Calculated properties

We ran r²SCAN+rVV10 on NaY2Te4 (space group R-3m) and found that its computed Eg is 0.00 eV.

We ran a dielectric-dependent hybrid with spin–orbit coupling on a β-AlGaO3/β-(AlxGa1−x)2O3 (x = 0.125) heterostructure (substrate: β-Ga2O3(010)) (remark: this method failed a lab check: barrier for holes) and found that its Ev(β-AlGaO3) - Ev(β-Al0.25Ga1.75O3) is -0.0517 eV.

When ScTi3Sn2N2 (space group No. 156) is calculated with r2SCAN meta-GGA, the ΔHf is -1.21 eV atom⁻¹.

When electrons in Ba2Pd(PO4)2 (space group C2/m) is calculated with HSE06 with spin–orbit coupling, the max. power factor/τ (T = 300 K) is 19 ×10¹⁰ W/(m K² s), the max. power factor/τ (T = 600 K) is 26 ×10¹⁰ W/(m K² s) and the max. power factor/τ (T = 900 K) is 30 ×10¹⁰ W/(m K² s).

We ran r²SCAN shifted to the HSE06 gap on AlPaGeO6 (space group No. 163) and found that its refractive index perpendicular to the c axis at 589 nm is 2.01 and its refractive index along the c axis at 589 nm is 2.03.

When CaYAsS (space group No. 160) is calculated with r2SCAN meta-GGA, the occupied S 3p band centre relative to the VBM is -3.38 eV.

When KNbTeO6 (space group No. 76) is calculated with r2SCAN meta-GGA, the shear modulus is 83 GPa and the E is 197 GPa. As measured, KNbTeO6 (phase not stated) has a shear modulus of 80.6 GPa (ceramic, 298 K) and a Young's modulus of 196 GPa (ceramic, 298 K).

When FeCo3Si2 (space group No. 12) (ordering with C2/m symmetry, 47% of pairs unlike) is calculated with PET-OMat-S (machine-learned potential) (remark: doubtful), the average volume per atom is 11.0 Å³ per atom.

When a neutral Cr-on-Cu antisite in BaCuCrAs2 (space group I-4m2) (25-atom cell) is calculated with PBEsol+DMFT, the largest long-lived d-shell local moment in the paramagnetic state is 3.321 μ_B and the maximum instantaneous local moment of a d shell is 3.626 μ_B.

When PdPtAgIn (space group No. 216) is calculated with r2SCAN meta-GGA, the Pd 4d partial density of states at the Fermi level per eV per Pd atom is 0.30, the Pt 5d partial density of states at the Fermi level per eV per Pt atom is 0.33, the Ag 4d partial density of states at the Fermi level per eV per Ag atom is 0.063, the In 5s partial density of states at the Fermi level per eV per In atom is 0.071 and the In 5p partial density of states at the Fermi level per eV per In atom is 0.43.

When Ni6AlSi (space group P4/mmm) is calculated with r2SCAN meta-GGA, the electric field gradient (EFG) Vzz at aluminum nuclei is 0.14 ×10²¹ V/m², the Al-site field-gradient asymmetry parameter is 0.00, the unsigned quadrupole coupling constant (QCC) of Al is 0.510 MHz, the maximum aluminum nuclear quadrupole resonance (NQR) frequency is 0.153 MHz, the electric field gradient (EFG) Vzz at silicon nuclei is -0.12 ×10²¹ V/m² and the Si-site field-gradient asymmetry parameter is 0.00.

We ran DFT-LDA on ZrIrLiAl (space group No. 216) and found that its average volume per atom is 15.1 Å³ per atom.

When Ti2NiB2 (space group No. 127) (in the Ti2RuB2 lattice) is calculated with HSE06 hybrid DFT, the density of states within about 0.2 eV of the Fermi energy is 0.527 states/eV per atom.

When BaCuTeO6(11-20) surface (space group No. 149) (film thickness 10.3 Å) is calculated with PBEsol+DMFT, the largest long-lived d-shell local moment in the paramagnetic state is 0.037 μ_B and the maximum instantaneous local moment of a d shell is 0.896 μ_B.

When a N self-interstitial (N(i)) in GaAl2N3 (space group No. 8) is calculated with r²SCAN with HSE06 band edges (remark: further charges may be stable), the unpaired electron number in the q = +3 state is 0.00, the unpaired electron number in the q = +2 state is 1, the unpaired electron number in the q = +1 state is 2, the unpaired electron number in the q = 0 state is 1 and the unpaired electron number in the q = -1 state is 0.00.

We ran r²SCAN+rVV10 on CuHg24Cd7Se32 (space group Cm) and found that its computed Eg is 0.00 eV.

When FeSi-type RhSn(110) surface (Sn-terminated, with RhSn beneath) is calculated with r2SCAN meta-GGA, the shift of the outer Sn atoms toward the vacuum, relative to the slab midplane is -0.05 Å.

We ran r2SCAN meta-GGA on Ti4BiSb (space group I4mm) (remark: metallic, and in good metals electrons carry most of the heat) and found that its B/G is 2.24, its longitudinal wave velocity is 4.49 km/s, its transverse sound velocity is 2.37 km/s, its average acoustic velocity is 2.65 km/s, its T_Debye is 292 K and its κ_min is 0.70 W/m-K.

When CdHg4Se2Te3(100) surface (space group No. 119) (film thickness 4.5 Å) is calculated with r2SCAN meta-GGA, the E_vac − E_CBM is 4.04 eV.

When SrRh6Sn3Si (space group P-6m2) is calculated with r2SCAN meta-GGA, the volume-normalised absorption cross-section of a small spherical particle in water over 400–700 nm is 16 μm²/μm³ and the volume-normalised absorption cross-section of a small spherical particle in water over 700–1350 nm is 5.0 μm²/μm³.

When GaSb3(PO4)6 (space group No. 146) (for T = 300 K) is calculated with r2SCAN meta-GGA, the phonon thermal conductivity is 2.2 W/m-K, the lattice contribution to thermal conductivity in the isotopically pure limit is 2.2 W/m-K, the κ_lat (grain size 100 nm) is 1.8 W/m-K, the thermal diffusivity α (lattice only) is 1.1 mm²/s, the CV per unit volume is 2.04 MJ/(m³ K) and the anharmonic linewidth/frequency (heat-capacity-weighted, %) is 2.3.

We ran r2SCAN meta-GGA on RuSbAs (space group No. 14) and found that its electron effective mass along the c axis is 0.55 m_e, its electron effective mass m* parallel to the reciprocal axis a* is 0.62 m_e and its electron effective mass along b is 2.1 m_e.

We ran r²SCAN+rVV10 on amorphous gallium indium zinc aluminum oxide (Ga0.67In0.18Zn0.09Al0.06O1.455) (remark: a learned potential made the glass; this method failed its lab check; its conductivities tend to be low) and found that its Allen-Feldman thermal conductivity at 600 K is 0.948 W/m-K.

When Sr2SnI6 (space group C2/m) is calculated with r²SCAN+rVV10, the electron effective mass is 0.72 m_e.